Calculated properties

| Compound | Space group | System | Functional | Remark | Result |
|---|---|---|---|---|---|
| V2Ru | - | (0001)-oriented film, parent-cubic {111} orientation, thickness of about 13 Å, with replacement of the outermost vanadium by chromium | vdW-DF3-opt2 | - | density of states within about 0.2 eV of the Fermi level 0.844 states/eV per atom |
| Pd2Au3 | Cmcm, no. 63 | - | r²SCAN | - | elastic constant (C44) 20.0 GPa; elastic constant (C55) 35.9 GPa; elastic constant (C66) 50.9 GPa |
| cubic ZnAl2O4(110)/cubic MgAl2O4(110) interface | - | - | r2SCAN+rVV10 with HSE06 band edges | - | valence offset (film less substrate) 0.510 eV; conduction offset (film less substrate) -0.721 eV |
| AgIn2PSe2 | I-4m2, no. 119 | - | r2SCAN and r2SCAN+rVV10 | - | highest polar longitudinal frequency 329 cm-1 |
| AuAlSn | P4/nmm, no. 129 | - | r²SCAN | - | shear modulus 18.7 GPa; Young's modulus 52.5 GPa; Poisson ratio 0.40; density 8.84 g/cm³; hydrostatic bulk modulus 86.5 GPa; universal anisotropy index 0.65 |
| BaSr3Bi4O12 | P1, no. 1 | electron transport | r2SCAN + spin-orbit coupling | The undoped crystal's own electrons and holes change the coefficient by 10 μV/K or more up to 10¹⁸ per cm³ at 600 K and up to 10¹⁹ at 900 K, and the second set's often at heavier doping and lower temperature too. Those values hang on the gap, and on giving electrons and holes the same relaxation time. r2SCAN usually makes a gap too narrow. HSE06 gives these bands a gap of 0.96 eV | Seebeck coefficient at 600 K (doping 1e+18 per cm³) -410 μV/K; Seebeck coefficient at 600 K (doping 1e+19 per cm³) -297 μV/K; Seebeck coefficient at 600 K (doping 1e+20 per cm³) -149 μV/K; Seebeck coefficient at 600 K (doping 1e+21 per cm³) -65 μV/K |
| ZrSnSe4 | Pmn21, no. 31 | - | r2SCAN+rVV10 | - | interband ε2 (0.5 eV) 1.2; interband ε2 (0.75 eV) 1.7; interband ε2 (1 eV) 4.0; interband ε2 (1.25 eV) 4.3; interband ε2 (1.5 eV) 8.1; interband ε2 (2 eV) 7.5 |
| FrCoCl3 | P63/mmc | - | r2SCAN+U+rVV10 | - | energy of formation -1.59 eV per atom |